First-principles data

crystal, space group, system, functional, result
K2TeCl6, P21/c, -, r2SCAN+rVV10, elastic stiffness C44 9.7 GPa; elastic stiffness C55 8.6 GPa; elastic stiffness C66 5.6 GPa; elastic stiffness C15 1.1 GPa; elastic stiffness C25 -0.8 GPa; elastic stiffness C35 -1.4 GPa
Ca₂ZnGa, "P4/mmm, No. 123", -, DFT (r2SCAN), perceptual lightness L* 80; CIELAB a* 5; CIELAB yellow-blue coordinate b* 0.00; C* (CIELAB color) 5
Y₁₂Fe₆Al, "Im3̄, No. 204", -, DFT (r2SCAN), logarithmic derivative of the magnetic moment with respect to volume 0.83; bulk modulus (K) 53.8 GPa
HfTiMnNi, "P4mm, No. 99", -, HSE03, average volume per atom 14.5 Å³/atom
Ba₂Au₆ZnGa, "R3̄m, No. 166", -, PET-MAD-S 1.6 (machine-learned potential), ΔE_f -0.58 eV per atom
LaSc₂Ag₂In₂, "R3̄m, No. 166", -, DFT (r2SCAN), elastic stiffness C11 140 GPa; elastic stiffness C12 42.8 GPa; elastic stiffness C13 27.9 GPa; elastic stiffness C33 94.8 GPa; elastic stiffness C44 25.2 GPa; elastic stiffness C14 16.7 GPa
La₂SnAs₄, "P4̄m2, No. 115", -, r2SCAN+rVV10, ΔE_f -0.97 eV per atom
film of MgLa on Si(100), -, -, DFT (r2SCAN), interfacial energy -0.35 J/m^2
EuAg₄Sb₂, "R3̄m, No. 166", -, DFT (r2SCAN), elastic stiffness C11 118 GPa; elastic stiffness C12 49.8 GPa; elastic stiffness C13 32.7 GPa; elastic stiffness C33 82.9 GPa; elastic stiffness C44 12.1 GPa; elastic stiffness C14 16.8 GPa
Mg₃Sc₉O₂, "P3̄m1, No. 164", "Cu substituting for Mg (site 2 of 2), 1/6 substitution", DFT (r2SCAN), ΔE_sub -0.04 eV
Sc₂SSeH₂, "P3̄m1, No. 164", -, MACE-MPA-0+D3(BJ) (machine-learned potential), average volume per atom 13.2 Å³/atom
"junction between YScO₃ and Ba₀.₅Pb₀.₅Ti₀.₅Ge₀.₅O₃, pseudomorphic on Ba₀.₅Pb₀.₅Ti₀.₅Ge₀.₅O₃(001)", -, -, a dielectric-dependent hybrid with spin–orbit coupling, barrier height for holes going from the first layer to the second layer -0.677 eV; theoretical energy gap of the first layer 6.783 eV; theoretical energy gap of the second layer 3.446 eV